First-principles data

Ag2InGe (P21/m) by r²SCAN → conventional cell volume (80 atoms) 1622 Å³, volume per atom 20.27 Å³
AlGaP2 (P-4m2) by PBEsol → conventional cell volume 81.19 Å³, number of formula units Z 1
AlBN2 (P-3m1, #164) by PBE+D3(BJ) → conventional cell volume (Z = 2) 97.89 Å³
Ag3AsS3 (silver thioarsenite) (R3c, #161) by PBE → conventional cell volume (hexagonal axes, Z = 6) 958.9 Å³
tetragonal yttrium dicarbide by MACE-MPA-0 (machine-learned potential) → conventional cell volume (Z = 2) 83.79 Å³
delta-tantalum nitride (Fm-3m, #225) by r²SCAN → conventional cell volume 85.43 Å³, number of atoms in the cell 8, volume per atom 10.68 Å³
ZrTi2N3 (I4/mmm, #139) by MACE-MPA-0 (machine-learned potential) → conventional cell volume (12 atoms) 127.9 Å³
CdHgZn2TeSe3 (Pm) by Stillinger-Weber (force field) → conventional cell volume 212.0 Å³, number of atoms in the cell 8
Be16BC7 (P4/mmm) by r²SCAN → conventional cell volume (24 atoms) 164.9 Å³
Ca2RhIrN2 (Pmmm) by r²SCAN → conventional cell volume 97.74 Å³, number of formula units Z 1, volume per atom 16.29 Å³
Sc3AgZn3Si2 (P-62m, #189) by r²SCAN → conventional cell volume (9 atoms) 152.3 Å³, volume per atom 16.92 Å³
SrGe2 (strontium digermanide) (P63/mmc, #194) by r²SCAN → conventional cell volume (Z = 2) 153.5 Å³, volume per atom 25.59 Å³